Computed values

GaSSeTl (P63mc) by MACE-MPA-0+D3(BJ) (machine-learned potential) => volume of the unit cell (Z = 2) 207.0 Å³
Hf2NPb (P63/mmc) by HSE12s => volume of the unit cell (8 atoms) 137.6 Å³, volume per atom 17.20 Å³
ordered Ga0.5Al0.5BSb2 (Cm) by SevenNet-0 (machine-learned potential) => volume of the unit cell 369.8 Å³, number of atoms in the cell 16
MgGe2S2Se (Immm) by DFT (r2SCAN) => volume of the unit cell (12 atoms) 240.2 Å³
BaCoNiP2 (I-4m2) by hybrid DFT (HSE06) => volume of the unit cell 181.0 Å³, number of atoms in the cell 10
ordered GaTe0.5S0.5 (Fmmm) by DFT (PBEsol) => volume of the unit cell 759.0 Å³, number of atoms in the cell 32, volume per atom 23.72 Å³
AgAuNiPd3 (P-6m2) by optPBE-vdW => volume of the unit cell (6 atoms) 95.94 Å³, volume per atom 15.99 Å³
Al4Co6TaTi (Pmm2) by DFT (PBE) => volume of the unit cell 150.0 Å³, number of atoms in the cell 12
Zn9Se8Cl2 (P42/nmc) by r²SCAN+rVV10 => volume of the unit cell 856.9 Å³, number of atoms in the cell 38
Al2InS6Sc (Cm) by DFT (r2SCAN) => volume of the unit cell (20 atoms) 418.0 Å³
CMn3Zn2 (P4132) by DFT (PBE) => volume of the unit cell 267.1 Å³, number of formula units Z 4, volume per atom 11.13 Å³
BaCu2InSe4 (I-42m) by MACE-MPA-0 (machine-learned potential) => volume of the unit cell 421.6 Å³, number of atoms in the cell 16
Cr3N (P6322) by r²SCAN+rVV10 => volume of the unit cell 79.52 Å³, number of atoms in the cell 8, volume per atom 9.940 Å³
cubic LaO3Ti by DFT (r2SCAN) => volume of the unit cell (Z = 1) 60.97 Å³, volume per atom 12.19 Å³
CsCuSe3Ti (Cmc21) by r²SCAN+rVV10 => volume of the unit cell 608.2 Å³, number of formula units Z 4, volume per atom 25.34 Å³
TiCo4Pt (F-43m) by DFT (PBEsol) => volume of the unit cell (Z = 4) 286.2 Å³
NiSi2Ta (I4/mmm) by SCAN => volume of the unit cell (Z = 2) 105.3 Å³
F3KOV (Pc) by r²SCAN+rVV10 => volume of the unit cell 168.4 Å³, number of atoms in the cell 12
ordered Si0.5Ge0.5 (I-4m2) by DFT (PBE) => volume of the unit cell (12 atoms) 263.7 Å³
Ga2Ir2Y (P4/nmm) by DFT (r2SCAN) => volume of the unit cell (Z = 2) 179.5 Å³
AlCuS4Zn2 (P-42m) by hybrid DFT (HSE06) => volume of the unit cell (Z = 1) 154.3 Å³, volume per atom 19.29 Å³
Zr2InN (P63/mmc) by DFT (PBEsol) => volume of the unit cell (Z = 2) 136.3 Å³
AgCo4Cu5La2 (Cmmm) by DFT (r2SCAN) => volume of the unit cell 752.2 Å³, number of atoms in the cell 48
MnP2W (P63/mmc) by PET-OMat-S (machine-learned potential) => volume of the unit cell (Z = 2) 109.1 Å³, volume per atom 13.64 Å³
CaGe4O9 (C2) by DFT (r2SCAN) => volume of the unit cell 339.3 Å³, number of formula units Z 2
AlAs6BIn4 (P3m1) by PET-OMAD-S (machine-learned potential) => volume of the unit cell (Z = 1) 298.9 Å³, volume per atom 24.91 Å³
MnP-type FeAs (Pnma) by PET-OMat-S (machine-learned potential) => volume of the unit cell 106.9 Å³, number of formula units Z 4
GeN8Si3Sn2 (Pm) by DFT (PBEsol) => volume of the unit cell 174.9 Å³, number of formula units Z 1
MgZrPdAg (F-43m) by PET-OMat-S (machine-learned potential) => volume of the unit cell 295.6 Å³, number of atoms in the cell 16, volume per atom 18.47 Å³
Co4Mn4PbSi3 (Pm) by DFT (PBE) => volume of the unit cell 157.9 Å³, number of formula units Z 1, volume per atom 13.16 Å³
Au2BiPd2 (P4/mbm) by DFT (PBEsol) => volume of the unit cell (Z = 2) 183.1 Å³, volume per atom 18.31 Å³
LiNbOsSn (F-43m) by SCAN => volume of the unit cell (16 atoms) 249.5 Å³